First-principles data

At the r2SCAN level, alpha-ThSi2-type LaGe2 (+1.5% uniaxial strain along [001]) shows a lowest zone-centre optic mode frequency (negative when imaginary) of 59.09 1/cm. According to r2SCAN, tetragonal Li19Cu2Zn3Si8 (lithium copper zinc silicide) (P-4, no. 81) has a difference in reflectivity between polarization directions at a wavelength of 633 nm of 1 points, a mean imaginary relative permittivity ε″ due to interband transitions in the 800–2500 nm range of 9.6, a ⟨σ_abs⟩/V over the 700–1350 nm band for a small sphere in H₂O of 24.6 μm² per μm³ and a ⟨σ_abs⟩/V over the 400–700 nm band for a small sphere in H₂O of 6.7 μm² per μm³. At the HSE06 level, the (0001) surface of BaGa2O4 (P6322) (ending in BaO over Ga, from the bulk band edges) shows an E_vac − E_VBM of 6.34 eV. At the r2SCAN level, tetragonal Pd2NiAl intermetallic (I4/mmm, no. 139) shows a 4d-projected local density of states at the Fermi level per eV per palladium atom of 0.27, a 3d-projected local density of states at the Fermi level per eV per nickel atom of 1.73 and a 3p-projected local density of states at the Fermi level per eV per aluminum atom of 0.26. At the r²SCAN with HSE06 band edges level, In-site Mg in trigonal LiInMo3O8 (lithium indium molybdenum oxide) (P3m1, no. 156) (remark: further charges may be stable) shows an unpaired-spin count for q = 0 of 1 and an unpaired-spin count for q = -1 of 0.00. At the r2SCAN level, triclinic Ag2InSn2 intermetallic (P-1, no. 2) shows a Bader partial charge averaged over Ag sites of -0.25 e, a Bader partial charge averaged over In sites of 0.36 e and a Bader partial charge averaged over Sn sites of 0.07 e. At the r2SCAN level, the (1 0 0) facet of monoclinic Ni5Pt2 intermetallic (C2/m, no. 12) (terminated by a half-occupied layer of Ni, with Ni and Ni beneath) shows a Δz of surface Ni (positive away from the slab center) of -0.18 Å. At the HSE06 + SOC level, holes in orthorhombic Rb2P2S6 (Immm, no. 71) shows a thermopower at 600 K for a doping level of 1e+18 cm⁻³ of 689 μV K⁻¹, a thermopower at 600 K for a doping level of 1e+19 cm⁻³ of 491 μV K⁻¹, a thermopower at 600 K for a doping level of 1e+20 cm⁻³ of 293 μV K⁻¹ and a thermopower at 600 K for a doping level of 1e+21 cm⁻³ of 105 μV K⁻¹.